{"compound": "cubic intermetallic YAuBi", "space_group": "F-43m", "method": "r²SCAN+rVV10", "unit-cell volume (12 atoms) [Å³]": 324.0}
{"compound": "monoclinic potassium copper tantalum sulfide (K3Cu3Ta2S8)", "space_group": "C2/c", "method": "r²SCAN+rVV10", "unit-cell volume (Z = 4) [Å³]": 1564}
{"compound": "Ca2AgZn7", "space_group": "P-4m2", "method": "DFT-r2SCAN", "volume of the unit cell (10 atoms) [Å³]": 189.1}
{"compound": "trigonal lithium hafnium nitride (Li2HfN2)", "space_group": "P-3m1", "method": "DFT-HSE06", "unit cell volume (5 atoms) [Å³]": 49.30}
{"compound": "monoclinic C14H8S6", "space_group": "P21/c", "method": "PET-OMat-S+D3(BJ) (machine-learned potential)", "conventional cell volume (112 atoms) [Å³]": 1443}
{"compound": "rhombohedral CdGaAsSe", "space_group": "R3m", "method": "HISS+SOC", "unit-cell volume (hexagonal axes, 12 atoms) [Å³]": 301.6}
{"compound": "Mg3Fe13V8O32", "space_group": "C2/m", "method": "DFT-r2SCAN", "cell volume V [Å³]": 1168, "number of atoms in the cell": 112}
{"compound": "trigonal bismuth sulfochloride", "space_group": "P3m1", "method": "DFT (LDA)", "volume of the conventional unit cell [Å³]": 78.14, "number of formula units Z": 1, "volume per atom [Å³]": 26.05}
{"compound": "tetragonal yttrium platinum indium phosphide (YPt2InP)", "space_group": "P4/nmm", "method": "PET-MAD-S 1.6 (machine-learned potential)", "cell volume V (10 atoms) [Å³]": 195.5}
{"compound": "tetragonal intermetallic MgAu2", "space_group": "I4/mmm", "method": "DFT-r2SCAN", "volume of the unit cell [Å³]": 105.5, "number of formula units Z": 2, "volume per atom [Å³]": 17.58}
{"compound": "monoclinic lutetium yttrium oxide (LuYO3)", "space_group": "P21/m", "method": "DFT-r2SCAN", "unit-cell volume [Å³]": 160.8, "number of formula units Z": 2}
{"compound": "gamma-tellurium dioxide", "space_group": "P212121", "method": "DFT-r2SCAN", "volume of the conventional unit cell [Å³]": 189.4, "number of formula units Z": 4}